First-principles data

At the PBEsol level, ZrTiMo2Si8 in Pm shows a cell volume V of 174.6 Å³ and a number of formula units Z of 1.
At the PBEsol level, Mg2Ge in Pnma shows a cell volume V (Z = 4) of 238.7 Å³.
According to PBEsol, RuYNaH6 in F-43m has a conventional cell volume (Z = 4) of 333.5 Å³.
According to HSE06, MgPbSe2 in Pmc21 has a volume of the conventional unit cell (8 atoms) of 253.8 Å³ and a volume per atom of 31.73 Å³.
At the r2SCAN level, Hf3Sc5Mg4N12 in C2/m shows a cell volume V of 535.7 Å³ and a number of formula units Z of 2.
According to GFN1-xTB (tight binding), ordered GaP0.25As0.5Sb0.25 in Amm2 has a cell volume of 397.0 Å³ and a number of atoms in the cell of 16.
At the PBEsol level, rhombohedral TiBaO3 shows a unit cell volume (hexagonal axes, 15 atoms) of 190.4 Å³ and a volume per atom of 12.69 Å³.
At the r2SCAN level, tetragonal Pb2CsBr5 shows a cell volume V of 1131 Å³ and a number of formula units Z of 4.
At the HSE06+D3(BJ) level, Bi2SSe2 in C2/m shows a conventional cell volume (Z = 2) of 263.4 Å³.
According to optPBE-vdW, BN in P-6m2 has a volume of the conventional unit cell (Z = 2) of 36.93 Å³ and a volume per atom of 9.233 Å³.
According to PBEsol, ScBAl2N4 in P-42m has a volume of the conventional unit cell of 80.29 Å³, a number of atoms in the cell of 8 and a volume per atom of 10.04 Å³.
According to PBEsol, WN in F-43m has a conventional cell volume of 99.10 Å³ and a number of atoms in the cell of 8.